Calculated properties

SnSb3 [R-3m]
functional: DFT (PBEsol)
formation enthalpy: 0.0 eV atom⁻¹

Co4PtNi [P6/mmm]
functional: DFT (LDA)
formation enthalpy: 0.1 eV atom⁻¹

Na2MgSbBr [P4/nmm]
functional: optB86b-vdW
formation enthalpy: -1.0 eV atom⁻¹

TbOF [P4/nmm]
functional: DFT (PBEsol)
formation enthalpy: -3.7 eV atom⁻¹

Li2V2O3(PO4)2 [P2_12_12]
functional: DFT (r2SCAN)
formation enthalpy: -2.4 eV atom⁻¹

ordered In0.5Ga0.5N [Cm]
functional: DFT (PBEsol)
formation enthalpy: -0.2 eV atom⁻¹

Ag2ZnGeS4 [Pc]
functional: PET-OMAD-S+D3(BJ) (machine-learned potential)
formation enthalpy: -0.4 eV atom⁻¹
lab value: Ag2ZnGeS4 (phase not stated): formation enthalpy = -449.2 kJ/mol (298.15 K, from equilibrium with GeS, GeS2 and ZnS, extrapolated from about 500 K, EMF of galvanic cells)

Sr3Ag2Sn4 [C2/m]
functional: DFT (r2SCAN)
formation enthalpy: -0.6 eV atom⁻¹

Nb2Co3Mo [R-3m]
functional: hybrid DFT (HSE06)
formation enthalpy: 0.3 eV atom⁻¹

Li2SnGeTe4 [Cm]
functional: DFT (LDA)
formation enthalpy: -0.4 eV atom⁻¹

HfTiNb6 [Cmmm]
functional: hybrid DFT (HSE06)
formation enthalpy: 0.1 eV atom⁻¹

cubic GeTe [Fm-3m]
functional: vdW-DF3-opt2
formation enthalpy: -0.1 eV atom⁻¹
lab value: GeTe (R3m): formation enthalpy = -7.8 kcal/mol (298 K)